Computed values

Hg$_{5}$S$_{4}$Te (space group I-4m2) was studied in Stillinger-Weber (force field), where its cell volume V equals 532.2 Å³ and its number of formula units Z equals 2. Within GGA-PBEsol, MgBaSbH (space group P3m1) is found to have a volume of the unit cell (4 atoms) of 97.51 Å³ and a volume per atom of 24.38 Å³. Al$_{2}$Gd$_{3}$C$_{2}$N$_{2}$ (space group R-3m) was studied in r²SCAN, where its unit-cell volume (hexagonal axes) equals 379.4 Å³ and its number of formula units Z equals 3. Within SevenNet-l3i5 (machine-learned potential), ScRuFe₂O₆ (space group R3, #146) is found to have a conventional cell volume (hexagonal axes, 30 atoms) of 339.3 Å³. Ta2CrRuN2 (space group P4mm) was studied in r2SCAN+rVV10, where its unit cell volume equals 68.28 Å³, its number of atoms in the cell equals 6 and its volume per atom equals 11.38 Å³. Within r2SCAN+U, Ta$_{3}$TiCu$_{3}$O$_{11}$ (space group Cc) is found to have a volume of the unit cell (Z = 4) of 829.4 Å³. CdPbS$_{2}$ (space group Cm) was studied in r2SCAN+rVV10, where its conventional cell volume equals 189.5 Å³ and its number of atoms in the cell equals 8. NbMnCl$_{6}$ (space group P-31m) was studied in rev-vdW-DF2, where its conventional cell volume equals 195.0 Å³ and its number of atoms in the cell equals 8. Within r²SCAN, PtLiF$_{6}$ (space group R-3) is found to have a unit cell volume (hexagonal axes) of 288.2 Å³ and a number of atoms in the cell of 24. Within r2SCAN+D3(BJ)-ATM+SOC, GaTlAg$_{2}$SSe$_{3}$ (space group P1) is found to have a cell volume (8 atoms) of 204.4 Å³. tungsten dichloride dioxide (space group Cmcm) was studied in r2SCAN+rVV10, where its volume of the unit cell (Z = 4) equals 412.6 Å³ and its volume per atom equals 20.63 Å³. dicesium trisulfide (space group Cmc2$_{1}$) was studied in r2SCAN+rVV10, where its unit cell volume equals 667.6 Å³ and its number of atoms in the cell equals 20.